First-principles data

Ti4TaOs [No. 12] | DFT-r2SCAN (remark: the magnetic order is undecided) | max. atomic moment: 0.25 μ_B | magnetic polarization J: 0.00 T | spin polarization ratio at the Fermi energy (absolute value): 0.00 % | ferromagnetic stabilization energy relative to the lowest competing magnetic order: -2 meV per magnetic atom
Pd5Bi4 [No. 87] | DFT-r2SCAN | D(E_F) with spin-orbit interaction: 0.55 per eV per atom
BaBS3 [No. 14] | DFT-HSE06 | computed VBM–CBM gap: 3.8 eV
Sc4As3P [Cmmm] | DFT-r2SCAN | volume per atom: 20 A^3/atom
TaV2B6 [No. 191] | DFT-r2SCAN | density of states at the Fermi energy: 0.42 per eV per atom
PbPu(BO3)2 [R-3] | DFT-r2SCAN | energy above the convex hull: 64 meV per atom | atomization energy per atom: 6.15 eV atom⁻¹ | mass density: 7.02 g/cm³ | formation energy with SOC: -2.578 eV atom⁻¹
C10H8O2 [No. 4] | r2SCAN+rVV10 shifted to the HSE06 gap | long-wavelength refractive index: 1.86 | high-frequency relative permittivity: 3.45 | index of refraction at 589 nm: 1.94 | optical anisotropy Δn in the long-wavelength limit: 0.532 | birefringence at 589 nm: 0.627 | Abbe no.: 14
Ti5TaIn4 [No. 123] | DFT-r2SCAN | average atomic basin volume of titanium from Bader analysis: 13.6 Å^3 | average atomic basin volume of tantalum from Bader analysis: 24.0 Å^3 | average atomic basin volume of indium from Bader analysis: 24.5 Å^3
Bi4GeTe7 [No. 164] | r2SCAN+rVV10 (remark: without LO-TO splitting) | maximum zone-center phonon frequency (no LO-TO splitting): 152 cm-1
zinc-blende ZnS, Li hopping between interstitial positions, charge state +1 | RPA+ on HSE06's orbitals (remark: this method missed its lab check) | 3D migration barrier: 0.62 eV
Ag3ZnO2 [No. 164] | DFT-r2SCAN | volume per atom: 13 A^3/atom
Mg3Ni4Ga [No. 139] | DFT-r2SCAN | net magnetic moment μ: 0.1 μB per atom
Sr2Rh4GeAs3 [No. 115] | DFT-r2SCAN | density of states at the Fermi energy: 0.49 per eV per atom
V6CrOsRu4 [Immm] | DFT-r2SCAN | formation energy: -0.3 eV atom⁻¹
hafnium(IV) oxide [No. 29], Ta-on-Hf substitution neighboring a Sc-on-Hf substitution | DFT-r2SCAN (remark: some electrons of Sc_Hf–Ta_Hf(-4) may be the host's own; some electrons of Sc_Hf–Ta_Hf(-5) may be the host's own; Sc_Hf–Ta_Hf(-5) may not be converged) | (4−/5−) defect level above the top of the valence band: 4.87 eV
LiGeP [P3m1] | DFT-PBEsol | average ε_∞: 12.24 | direction-averaged n(0): 3.498
LiAg3Ni2O6 [No. 12], temperature: 600, bands: hse06, carriers: electrons, doping: 19 | phonons at Γ and the response to a field (r2SCAN+U) | zero-frequency dielectric constant ε(0) given to AMSET: 15.1 | effective polar optical phonon energy: 40 meV
BaTiN2 [P4/nmm] | HSE06 + spin-orbit coupling | intrinsic Seebeck coefficient at 900 K: -375 μV K⁻¹
GeSi2As3 [C2/m] | r2SCAN + spin-orbit coupling (remark: The undoped crystal's own electrons and holes change the coefficient by 10 μV/K or more up to 10¹⁸ per cm³ at 900 K, and the second set's often at heavier doping and lower temperature too. Those values hang on the gap, and on giving electrons and holes the same relaxation time. r2SCAN usually makes a gap too narrow. HSE06 gives these bands a gap of 1.24 eV) | S (undoped, highest-σ direction, 600 K): 15 μV K⁻¹ | S (undoped, highest-σ direction, 900 K): 93 μV K⁻¹ | intrinsic Seebeck coefficient along the second most conductive axis at 600 K: -210 μV K⁻¹ | intrinsic Seebeck coefficient along the second most conductive axis at 900 K: -153 μV K⁻¹ | undoped Seebeck coefficient along the third-best conducting direction at 600 K: -322 μV K⁻¹ | undoped Seebeck coefficient along the third-best conducting direction at 900 K: -348 μV K⁻¹
Mg3ScN3 [No. 1] | DFT-r2SCAN | formation energy: -1.2 eV atom⁻¹
Sr2MgBiSb [No. 36], Al-on-Mg substitution, growth conditions giving the lowest defect formation energy | r2SCAN+rVV10 with HSE06 band edges | ΔH_f (E_F = E_VBM + E_g/2): 0.31 eV
EuRh3Ge7 [No. 167] | DFT-r2SCAN | average net Bader charge per Eu atom: 1.41 e | average net Bader charge per Rh atom: -0.68 e | average net Bader charge per Ge atom: 0.09 e
Sr2ZnSb2 [Cmc21] | r2SCAN+rVV10 and r2SCAN | wavenumber of the most intense Raman band: 111 cm-1 | percentage share of the strongest Raman line in the spectrum's area: 20 | scattering efficiency of the most intense Raman band: 1900 ×10⁻⁹ per cm per sr | total Raman efficiency S_tot: 9700 ×10⁻⁹ per cm per sr | mean ε_∞: 10.26
LiBeP [No. 129], native Li interstitial | DFT-HSE06 | (1+/0) defect level above the top of the valence band: 1.75 eV | (1+/0) defect level below the bottom of the conduction band: 0.02 eV